DFT results

crystal  space group  theory  remark  result
Ga3AlO6  Cm  GFN1-xTB (tight binding)  -  conventional cell volume (20 atoms) 221.1 Å³
LaSn2  Fd-3m  r²SCAN+SOC  -  unit-cell volume (Z = 8) 688.2 Å³; volume per atom 28.68 Å³
Hf5TiC5  C2/m  DFT (r2SCAN)  -  conventional cell volume 289.7 Å³; number of atoms in the cell 22
InGa3As4  Pmm2  r²SCAN+D4  -  unit-cell volume (8 atoms) 190.6 Å³
Ga16Mo7O42(SO6)  Fmmm  r²SCANh  -  cell volume 2894 Å³; number of atoms in the cell 288
NaAsS2  Cc  r²SCAN+rVV10  -  volume of the unit cell (Z = 4) 367.4 Å³
zinc-blende copper(I) bromide  -  DFT (PBEsol)  -  volume of the conventional unit cell (8 atoms) 174.6 Å³; volume per atom 21.83 Å³
In2Au4SbBi  Fmmm  SCAN+rVV10  doubtful: it relaxed to a cell whose proportions differ from the given one's by over 8%  unit cell volume (32 atoms) 730.8 Å³; volume per atom 22.84 Å³
PtAlPb  F-43m  PBEsol+SOC  -  cell volume V (Z = 4) 250.1 Å³
Ba2PdSn  Amm2  DFT (r2SCAN)  -  volume of the conventional unit cell (Z = 2) 289.8 Å³
SrMn2Sn2  I4/mmm  hybrid DFT (HSE06)  -  unit cell volume (10 atoms) 260.2 Å³; volume per atom 26.02 Å³
MnAl2TiO6  R3  SevenNet-l3i5 (machine-learned potential)  not the ground state  unit cell volume (hexagonal axes, Z = 3) 294.8 Å³; volume per atom 9.828 Å³
rutile-type ruthenium dioxide  -  OFR2  -  volume of the conventional unit cell 62.15 Å³; number of atoms in the cell 6
Ag2MoBr6  R-3  r²SCAN+rVV10  -  unit-cell volume (hexagonal axes, 27 atoms) 727.9 Å³
Y6Cu2Zn3Ag  I4mm  DFT (r2SCAN)  -  unit-cell volume 533.2 Å³; number of formula units Z 2
InGaAl4P6  Cm  GFN1-xTB (tight binding)  -  unit cell volume (24 atoms) 535.4 Å³
Y2InS4  Fd-3m  DFT (r2SCAN)  -  volume of the unit cell (Z = 8) 1456 Å³; volume per atom 26.00 Å³
LiZn2AlS4  Pmn21  hybrid DFT (HSE06)  -  unit cell volume (16 atoms) 318.4 Å³
BaHfH6  P2/c  DFT (r2SCAN)  -  cell volume (Z = 2) 180.5 Å³; volume per atom 11.28 Å³
La4Al2O  I4/mmm  r²SCAN+rVV10  -  volume of the unit cell (Z = 2) 399.4 Å³; volume per atom 28.53 Å³
Ca2PtAuN  P4/mmm  SevenNet-l3i5 (machine-learned potential)  -  unit cell volume (Z = 1) 99.95 Å³; volume per atom 19.99 Å³
Zn16PtSi15O48  P1  DFT (r2SCAN)  -  volume of the unit cell (Z = 1) 885.6 Å³
Zn2SnGeO6  R3  rigid-ion Morse (force field)  -  unit-cell volume (hexagonal axes) 313.4 Å³; number of formula units Z 3
Na2LiAgP2O7  C2221  r²SCAN+rVV10  -  cell volume 609.4 Å³; number of atoms in the cell 52